r²SCAN+U run on FeZnSi4O10 (space group P4/ncc, #130) finished: Zn-site Vzz = 1.62 ×10²¹ V/m², (Vxx − Vyy)/Vzz at the Zn site = 0.00, magnitude of the Zn quadrupole coupling constant = 4.78 MHz, highest-frequency Zn NQR line = 1.43 MHz, Fe-site Vzz = -2.79 ×10²¹ V/m², (Vxx − Vyy)/Vzz at the Fe site = 0.00
GW (G0W0@r²SCAN) run on Dy2O2(SO4) (space group C2/c) (remark: 4f levels left out) finished: calculated Eg^dir = 8.28 eV, Z(VBM) = 0.79, quasiparticle renormalization factor Z at the CBM = 0.85
r2SCAN run on OsPbO3 (space group Fd-3m, #227), dilute Cu impurity (remark: it replaces Os) finished: E_sol at the solubility limit = 0.01 eV, volume change = 1.7 Å³ per solute atom, impurity moment μ_imp = 0.5 μB
r2SCAN run on Ga2Rh4Y3 (space group C2/m, #12) finished: first-neighbor distance r(Rh–Ga) = 2.50 angstrom, first-neighbor distance r(Y–Rh) = 2.78 angstrom
r2SCAN run on Sr5Au2Ga (space group I4/mcm) finished: total magnetic moment per atom = 0.0 μ_B/atom
r²SCAN+rVV10 run on Cs2RbPaSe4 (space group P2/m) finished: Pugh's ratio B/G = 1.86, longitudinal elastic wave velocity (vl) = 3.00 km s⁻¹, sound velocity vT (shear mode) = 1.68 km s⁻¹, Debye sound velocity vD = 1.87 km s⁻¹, Debye temperature θD = 167 K, minimum lattice thermal conductivity κ_min = 0.32 W/mK
r²SCAN+U run on manganese(III) oxide (space group R-3, #148) finished: total magnetic moment per atom = 1.5 μ_B/atom
r²SCAN+rVV10 run on Rb2Li2NpTe4 (space group C2/m) finished: volume = 33 A^3/atom
r²SCAN+U run on K3FeTa2O9 (space group P-3m1) finished: volume = 13 A^3/atom
r2SCAN run on Ca3BN3 (space group P63/m, #176), calculated at 300 K finished: ω at 50% κph accumulation (100 nm grains) = 114 1/cm, ω at 90% κph accumulation (100 nm grains) = 260 1/cm
r²SCAN+rVV10 with HSE06 band edges run on 1L-ZrSeS/1L-PtS2 finished: barrier height for electrons going from the bottom layer to the top layer = -0.592 eV
r2SCAN run on Mo2GaTlO8 (space group P-3m1, #164) finished: E_f = -2.0 eV atom⁻¹